Compound; Symmetry; Case; Theory; Remark; Result
GaCuHf; Immm, #71; -; PET-OMAD-S (machine-learned potential); -; E_form -0.4 eV per atom
Al₂Pt₉Ni; P4/mmm, #123; -; r²SCAN; -; mass density 17.7 g/cm^3
Pd₂ZrSc₃; P4/mmm, #123; -; r²SCAN; -; E_form -0.6 eV per atom
RuVHf₂; P4/mmm, #123; -; PBEsol+SOC; not the ground state; "N(E) within ~0.2 eV of E_F 1.230 states/eV per atom; largest single-site spin moment (m_max) 0.907 Bohr magnetons; largest orbital moment magnitude on any atom 0.088 Bohr magnetons"
PdSrP; P6₃/mmc, #194; Pd–Sr antisite pair, charge: 0; r²SCAN; -; formation energy of a close antisite pair 4.44 eV
C16H13NO3S; P-1; -; r²SCAN+rVV10; -; "electron effective mass at 18° from the c axis 6.8 m₀; m_e* at 21° from [11̄1] 25 m₀; m_e* at 17° from [111̄] 39 m₀"
Hf2RhIrAs2; Pm; Sn on As's site, site 1b at 0.62 0.5 0.38, in the growth that favours it most; r²SCAN with HSE06 band edges; -; ΔH_f (E_F = E_VBM + E_g/2) 0.17 eV
YGeNbO₆; P2₁/c, #14; -; r²SCAN; -; "shear modulus G 72 GPa; Young's modulus 186 GPa"
Zn2TaN3; Cmc21; at 300 K; r²SCAN; -; "phonon frequency at 50% of cumulative κ_lat (grain size 100 nm) 85 cm^-1; phonon frequency at 90% of cumulative κ_lat (grain size 100 nm) 171 cm^-1"
AgCuSrAs₂; P4/nmm, #129; -; r²SCAN; -; "arsenic 4p occupation number per atom 4.1; centre of gravity of the occupied As 4p states with respect to the Fermi energy -3.21 eV"
NiCs₃F₇; P4/mbm, #127; -; HSE; -; "electronic contribution to the dielectric constant 2.46; refractive index 1.57; birefringence Δn 0.019; sub-gap reflectivity R 0.049; electronic polarizability 16.6 Å³ per formula unit"
ordered Mg₀.₂₅Zn₁.₇₅Rh; P1̄, #2; -; r²SCAN; -; "magnesium electric field gradient (V_zz) -2.75 ×10²¹ V/m²; EFG asymmetry (Mg) 0.83; Mg NQCC (absolute value) 13.3 MHz; highest pure quadrupole resonance frequency of magnesium 3.61 MHz"
SnO; Pmn2₁, #31; +1.2% shear, axes [100] and [001]; DFT-LDA; -; lowest zone-centre optic mode frequency (negative when imaginary) 100.1 cm^-1
Sr₄As₂N; I4/mmm, #139; -; r²SCAN+rVV10; -; "N NQCC (absolute value) 0.096 MHz; highest pure quadrupole resonance frequency of nitrogen 0.072 MHz"
Ta₅V₄; I4/mmm, #139; -; GAM; doubtful: it includes the strain energy of another functional's geometry; E_form 0.0 eV per atom
TaPt; Cmcm; -1.5% biaxial strain in the (010) plane; HSE; -; "N(E) within ~0.2 eV of E_F 0.559 states/eV per atom; mean Fermi velocity ⟨v_F⟩ 4.413 10⁵ m/s; E(ε) − E(0) 11.34 meV/atom; average in-plane normal stress (+ tensile, − compressive) -6.760 GPa"
Ir₂VYSb₂; Pmn2₁, #31; -; r²SCAN; -; E_form -0.8 eV per atom
Ba3CoSb2O9; P63/mmc; -; r²SCAN+U and HSE06; -; ε_s 18
monoclinic Ga₂O₃; -; Be–Sn defect pair (Be_Ga–Sn_Ga); r²SCAN; -; "E_b (energy cost of separating the pair) for (Be_Ga–Sn_Ga) (q = +1) formed from Be_Ga (q = 0) + Sn_Ga (q = +1) 0.14 eV; E_b (energy cost of separating the pair) for (Be_Ga–Sn_Ga) (q = 0) formed from Be_Ga (q = -1) + Sn_Ga (q = +1) 0.51 eV"
rhombohedral TaBiBa₂O₆; -; free carriers (electrons); r²SCAN + SOC; -; "peak thermoelectric power factor per relaxation time at 300 K 11 ×10¹⁰ W/(m K² s); peak thermoelectric power factor per relaxation time at 600 K 33 ×10¹⁰ W/(m K² s); peak thermoelectric power factor per relaxation time at 900 K 53 ×10¹⁰ W/(m K² s)"
C₁₂H₁₂O₄; P1̄, #2; -; r²SCAN+rVV10; -; "mean C Bader volume 9.2 Å³; mean H Bader volume 6.2 Å³; mean O Bader volume 15.0 Å³"
VFrI₃; P6₃/mmc, #194; -; r²SCAN+U+rVV10; -; "m*_DOS (electrons) 3.3 m₀; N_c at 300 K 1.5e+20 cm⁻³; splitting between the lowest CB and the next like-spin CB 0.00 eV; hole effective mass m_p* 4.8 m₀; density-of-states mass m_d* for holes 7.1 m₀; N_v at 300 K 4.8e+20 cm⁻³"
ordered AlSb₀.₅P₀.₅; P4̄m2, #115; -; HSE; -; "calculated smallest valence-to-conduction band separation at the same k-point 1.25 eV; calculated E_g^SOC 1.07 eV; mass density 3.48 g/cm^3; E_hull (compound itself excluded from the hull) 77 meV/atom"
AlNi₅; Cmmm, #65; -; r²SCAN; -; "nickel 3d occupation number per atom 8.8; centre of gravity of the occupied Ni 3d states with respect to the Fermi energy -2.14 eV; aluminum 3p occupation number per atom 2.5; centre of gravity of the occupied Al 3p states with respect to the Fermi energy -4.38 eV"
BeZn₃S₄; I4̄2m, #121; antisite Be on the Zn sublattice (Be_Zn), 4d (0, 0.5, 0.25), growth limit minimizing the defect's ΔH_f; r²SCAN with HSE06 band edges; -; ΔH_f (E_F = E_VBM + E_g/2) 0.12 eV
CuBiSrOSe₂; P2₁/m, #11; 300 K; r²SCAN; -; "intragranular κ_lat along the a axis (grain size 100 nm) 0.73 W/m·K; intragranular κ_lat along the b axis (grain size 100 nm) 1.2 W/m·K; c-axis lattice thermal conductivity of a single 100 nm grain 0.57 W/m·K"
Nb₄RbO₆; P4/mmm, #123; -; r²SCAN; -; "Nb–O nearest-neighbor distance 2.01 Å; Rb–O nearest-neighbor distance 2.93 Å"
CuIr₄La₂Ge₃; P4̄m2, #115; -; r²SCAN; -; atomic volume 18 Å³/atom
Tl₃TcSc₄; P4/mmm, #123; -; r²SCAN; -; "technetium electric field gradient (V_zz) 9.81 ×10²¹ V/m²; EFG asymmetry (Tc) 0.00; Tc NQCC (absolute value) 30.6 MHz; highest pure quadrupole resonance frequency of technetium 5.10 MHz"
Cu₂Gd; Imma, #74; -; r²SCAN; -; "d(log moment)/d(log volume) 0.00; modulus of hydrostatic compression 80.8 GPa"
TaSi; Immm; -; r²SCAN; -; "shear modulus G 113 GPa; Young's modulus 283 GPa; Poisson's coefficient ν 0.25; mass density 10.6 g/cm^3; modulus of hydrostatic compression 182 GPa; Ranganathan–Ostoja-Starzewski anisotropy index 0.68"
CoCuK₂H₆; P3̄m1, #164; -; r²SCAN+rVV10; -; average electron effective mass 0.83 m₀